First-principles data

Calculations on PbSe₂ (Fd-3m) (start: HSE06) with G0W0@HSE06 yield a smallest direct quasiparticle gap from G0W0 on top of HSE06 of 0.47 eV and a G0W0 offset of the lowest direct gap above the band gap (HSE06 starting point) of 0.16 eV. With G0W0@HSE06, we obtain for HgCdTeSe (R3m) (start: HSE06) a smallest direct quasiparticle gap from G0W0 on top of HSE06 of 0.59 eV and a G0W0 offset of the lowest direct gap above the band gap (HSE06 starting point) of 0.00 eV.